Computed values

r²SCAN run on BaCa4Zn2 (Cmmm, orthorhombic) finished: avg. Bader vol. (Ba) = 35.9 Å³, avg. Bader vol. (Ca) = 28.6 Å³, avg. Bader vol. (Zn) = 47.7 Å³
r2SCAN+rVV10 run on CaC (calcium monocarbide) (C2/m, monoclinic) finished: avg. Bader vol. (Ca) = 20.0 Å³, avg. Bader vol. (C) = 18.6 Å³
r2SCAN+rVV10 run on tetragonal silver(I) iodide finished: avg. Bader vol. (Ag) = 21.5 Å³, avg. Bader vol. (I) = 40.7 Å³
r²SCAN run on Mg5Au6In (Immm) finished: avg. Bader vol. (Mg) = 5.7 Å³, avg. Bader vol. (Au) = 28.0 Å³, avg. Bader vol. (In) = 18.0 Å³